* TiGaSn (space group No. 70): r²SCAN (remark: the magnetic order is undecided) net moment per formula unit 0.79 μB
* Ni3O2(BO3) (space group Pbam): r2SCAN+U net moment per formula unit 3.00 μB
* CaIn7 (space group No. 225): r²SCAN net moment per formula unit 0.00 μB
* Bi2IrO5 (space group No. 13): r2SCAN+rVV10 net moment per formula unit 0.00 μB
* NdSBr (space group No. 14): HSE12s (remark: other calculations of this phase find no net moment) net moment per formula unit 3.0 μB
* indium tantalate (InTaO4) (space group No. 15): r²SCAN net moment per formula unit 0.00 μB
* LaCuSb2 (space group No. 129): GGA-PBE net moment per formula unit 0.00 μB
* Ni4Pd (space group I4/m): r2SCAN+rVV10 net moment per formula unit 3.39 μB
* Cu12SnVAs2S16 (space group No. 121): r²SCAN net moment per formula unit 0.00 μB
* Li2BaZnAs2 (space group C2/m): GGA-PBE net moment per formula unit 0.00 μB
* NiVF8 (space group No. 13): r2SCAN+U net moment per formula unit 0.00 μB
* (NH4)4NbW3O12 (space group No. 119): r²SCAN net moment per formula unit 0.00 μB
* antimony oxybromide (SbOBr) (space group No. 12): r2SCAN+D4 net moment per formula unit 0.00 μB
* Pb2GeF8 (space group No. 12): r²SCAN net moment per formula unit 0.00 μB
* TiMo2C2 (space group No. 62): GGA-PBEsol net moment per formula unit 0.00 μB
* Sn2Si (space group No. 11): r²SCAN net moment per formula unit 0.00 μB